Simulation summary

We ran r²SCAN on Nb2W (P-3m1) and found that its unit cell volume is 51.38 Å³, its number of formula units Z is 1 and its volume per atom is 17.13 Å³.

When HfZr2Ni (Cmcm) is calculated with r²SCAN, the unit cell volume (16 atoms) is 314.1 Å³.

When Ba2Cu6P5 (I4/mmm) is calculated with r²SCAN, the unit cell volume is 467.5 Å³, the number of atoms in the cell is 26 and the volume per atom is 17.98 Å³.

We ran PBEsol on Al4AsB4P5Sb2 (P1) and found that its unit cell volume (16 atoms) is 278.0 Å³.

We ran SevenNet-l3i5 (machine-learned potential) on Rb2AcOsO6 (Fm-3m) and found that its unit cell volume is 675.5 Å³, its number of atoms in the cell is 40 and its volume per atom is 16.89 Å³.

We ran r²SCAN on LaAu2Ag2 (I4/mmm) and found that its unit cell volume is 221.4 Å³, its number of atoms in the cell is 10 and its volume per atom is 22.14 Å³.

When CeCoRu (Imma) is calculated with PET-OMat-S (machine-learned potential), the unit cell volume (Z = 4) is 196.8 Å³.

When Cd4Se3Te (Cm) is calculated with r²SCAN, the unit cell volume is 487.0 Å³, the number of formula units Z is 2 and the volume per atom is 30.44 Å³.